Calculated properties

At the r2SCAN level, PbZr3 (I4/mmm) shows a unit cell volume of 185.3 Å³ and a number of atoms in the cell of 8.

At the r2SCAN level, Sn2GeSi5 (Pm) shows a unit cell volume (8 atoms) of 190.8 Å³ and a volume per atom of 23.85 Å³.